First-principles data

Crystal, Space group, System, Theory, Sommerfeld coefficient γ [mJ/(mol K²)]
W5Nb3, "Im-3m, cubic", -3.6% (001) biaxial strain, PBEsol+DMFT, 8.384
SrIrCoSi2, I-4m2, "(100) surface, 6.0 Å film", PBEsol+DMFT, 8.565
V6CN2, "P312, trigonal", with the lattice vectors of Ta6CN2, PBEsol+DMFT, 21.672
CrB, Cmcm, -, PBEsol+DMFT, 4.094
Zn2Pt2Co2ZrHf, "P-4m2, tetragonal", -, PBEsol+DMFT, 38.912
ordered MoSi0.5Ge0.5, "Cmmm, orthorhombic", -, PBEsol+DMFT, 4.520
CoIr4Ta3, "P4/mmm, tetragonal", -, PBEsol+DMFT, 39.200
ZnAuNi2, "I4/mmm, tetragonal", "-2.25% equibiaxial strain in (001), other strain components zero", PBEsol+DMFT, 11.084
VBSe, "R-3m, rhombohedral", -, PBEsol+DMFT, 3.657
CoNb4As, "P4/mcc, tetragonal", "(101) face, 3.9 Å thick layer", PBEsol+DMFT, 12.336
SnNi2Sb, "Pmmn, orthorhombic", -, PBEsol+DMFT, 6.416
Al5CoZr, "P4/mmm, tetragonal", -, PBEsol+DMFT, 5.635
Ni8Ru, "I4/mmm, tetragonal", "(110) face, 10.5 Å thick layer", PBEsol+DMFT, 77.931
CoIr2Sc, "C2/m, monoclinic", -, PBEsol+DMFT, 21.260
ordered Ta0.5Nb0.5Co3, "Pmm2, orthorhombic", -, PBEsol+DMFT, 32.492
HfVS4, "P-6m2, hexagonal", with the lattice vectors of WHfS4, PBEsol+DMFT, 18.036